compound  space group  system  experiment  method  remark  result
orthorhombic ZnSe₂O₅  Pbcn  Al_Zn defect  -  r2SCAN with HSE06 band edges  -  emission FWHM at 300 K for hole capture in charge state 0 0.79 eV
tetragonal CdBeZn₂O₄  I4̄2m  -  -  SevenNet-l3i5 (machine-learned potential)  -  compression modulus 136 GPa
cubic MgTe  F4̄3m  I_Te defect  -  r2SCAN+rVV10 with HSE06 band edges  -  number of unpaired electrons in the +1 charge state 0.00; number of unpaired electrons in the 0 charge state 1; number of unpaired electrons in the -1 charge state 0.00
tetragonal Pb₂ZrTiO₆  P4mm  -  -  r2SCAN  -  α_V/3 at 100 K 1.4 10⁻⁶/K; α_V/3 at 200 K 2.5 10⁻⁶/K; α_V/3 at 300 K 3.2 10⁻⁶/K; α_V/3 at 400 K 3.6 10⁻⁶/K; α_V/3 at 500 K 3.8 10⁻⁶/K; α_V/3 at 700 K 4.0 10⁻⁶/K
Na2Ti2Si2O9  Pbcn  -  refractive index = 2.01 (ramsayite, at 589 nm, single listed index), refractive index = 2.01 (ramsayite, at 589 nm, anisotropic crystal)  r2SCAN shifted to the HSE06 gap  -  refractive index n along [100] at λ = 589 nm 1.92; refractive index along the b axis at 589 nm 1.94; refractive index along the c axis at 589 nm 1.87
orthorhombic Ta₆NbPt  Amm2  -  -  r2SCAN  -  11 component of the elastic stiffness tensor in Voigt notation 270 GPa; 12 component of the elastic stiffness tensor in Voigt notation 186 GPa; 13 component of the elastic stiffness tensor in Voigt notation 164 GPa; 22 component of the elastic stiffness tensor in Voigt notation 302 GPa; 23 component of the elastic stiffness tensor in Voigt notation 171 GPa; 33 component of the elastic stiffness tensor in Voigt notation 302 GPa
Ba3HfZr2O9  P-3m1  -  -  MACE-MPA-0 (machine-learned potential)  -  lowest zone-centre optic mode frequency (negative when imaginary) 82.45 1/cm
monolayer TiS3 on Cu(100)  -  -  -  r2SCAN+rVV10 with HSE06 band edges  the sheet didn't stay whole; this method failed a lab check: a barrier's change between two contacts, against spectra  electron Schottky barrier 0.304 eV; hole Schottky barrier 0.811 eV
amorphous HfSiO₄  -  As_Hf defect  -  HSE06  this method missed its lab check; a learned potential made the glass  σ of the vertical level E − E_V over sites, q = +1 → 0 0.42 eV; σ of the vertical level E − E_V over sites, q = 0 → +1 0.70 eV; σ of the vertical level E − E_V over sites, q = 0 → -1 0.61 eV; σ of the vertical level E − E_V over sites, q = -1 → 0 0.27 eV
hexagonal La₃NiGaS₇  P6₃  -  -  r2SCAN and HSE06  -  position of the strongest infrared absorption band 256 1/cm; integrated IR intensity (strongest peak) 1090 km/mol; infrared intensity sum 5528 km/mol; highest longitudinal-optic (LO) polar mode frequency 391 1/cm
orthorhombic InGa₂AlAs₄  Pmm2  +2.4% biaxial strain in the (100) plane, other dimensions held  -  SevenNet-0 (machine-learned potential)  -  strain energy per atom 10.68 meV per atom; ⟨σ_∥⟩ (tension positive) 2.697 GPa
SrZrO3  Pnma  +1.2% uniaxial strain along [100]  -  CAM-B3LYP  -  calculated bandgap energy 8.57 eV
tetragonal Sr₂Rh₄InSn₃  P4̄m2  -  -  r2SCAN  -  partial DOS of Sr 4d states at E_F per eV and Sr atom 0.37; partial DOS of Rh 4d states at E_F per eV and Rh atom 0.47; partial DOS of In 5s states at E_F per eV and In atom 0.068; partial DOS of In 5p states at E_F per eV and In atom 0.47; partial DOS of Sn 5s states at E_F per eV and Sn atom 0.050; partial DOS of Sn 5p states at E_F per eV and Sn atom 0.42
Cs2Mn(SO4)F3  P21/c  -  -  r2SCAN+U  without LO-TO splitting  maximum zone-center phonon frequency (no LO-TO splitting) 1229 1/cm
monoclinic SrYAgS₃  P2₁/m  -  -  r2SCAN  -  m_h* (∥ b) 0.44 m_e; effective mass of holes at 2° to the bc-plane normal 4.8 m_e; m_h* (2° from c) 22 m_e
Bi2Ge3Se6  R3m  -  -  r2SCAN+rVV10  -  mean on-site interatomic force constant (IFC) for Bi 86 N/m; mean on-site interatomic force constant (IFC) for Ge 77 N/m; mean on-site interatomic force constant (IFC) for Se 75 N/m
rhombohedral SbAs₂P  R3m  -  -  r2SCAN+rVV10  -  interband part of Im ε(ω) at a photon energy of 0.5 eV 53; interband part of Im ε(ω) at a photon energy of 0.75 eV 40; interband part of Im ε(ω) at a photon energy of 1 eV 34; interband part of Im ε(ω) at a photon energy of 1.25 eV 35; interband part of Im ε(ω) at a photon energy of 1.5 eV 34; interband part of Im ε(ω) at a photon energy of 2 eV 32
RbFeF4  P4/mmm  -  -  r2SCAN+U  -  Pugh's ratio B/G 3.32; speed of longitudinal sound waves 4.57 km s⁻¹; shear sound velocity 2.12 km s⁻¹; average sound velocity 2.39 km s⁻¹; characteristic Debye temperature Θ 281 K; glass limit of κ_lat 0.77 W/m·K
hexagonal Zr₁₀In₃Bi₃  P6̄2m  -  -  r2SCAN  -  interband ε_2 averaged over 800–2500 nm 29
hexagonal Tb₅Zr₃Ni₁₆As₁₂  P6̄2m  -  -  r2SCAN  -  zz component of the Zr electric-field-gradient tensor in its principal axis system -4.25 ×10²¹ V/m²; quadrupole asymmetry parameter for zirconium 0.40; Zr NQCC (absolute value) 18.1 MHz; highest-frequency Zr NQR line 5.27 MHz
tetragonal Au₂CuIn  P4/mmm  -  -  MACE-MPA-0 (machine-learned potential)  -  elastic stiffness coefficient c44 21.78 GPa; Poisson's ratio from the Hill-averaged bulk and shear moduli 0.423; isotropic aggregate V_P 3.068 km s⁻¹; isotropic aggregate V_S 1.120 km s⁻¹; θ_D from the mean sound velocity 145.9 K
orthorhombic TiCo₆Si₅  Cmmm  at 6 GPa  -  r2SCAN  -  lattice constant a 3.904 Å; lattice constant b 11.79 Å; unit cell dimension c 5.551 Å; mass per unit volume 7.047 g/cc; average nearest-neighbor distance 2.361 Å
monoclinic Y₂CoSn₃  Cm  -  -  r2SCAN  -  calculated band gap including spin-orbit coupling 0.00 eV
orthorhombic HfO₂  Pca2₁  Oᵢ-Hᵢ  -  PBE0  -  binding energy of the complex ((Hᵢ-Oᵢ)• from Hᵢ• + Oᵢ×, positive = bound) 0.07 eV; binding energy of the complex ((Hᵢ-Oᵢ)′ from Hᵢ• + Oᵢ′′, positive = bound) 0.85 eV; binding energy of the complex ((Hᵢ-Oᵢ)′′′ from Hᵢ′ + Oᵢ′′, positive = bound) 0.40 eV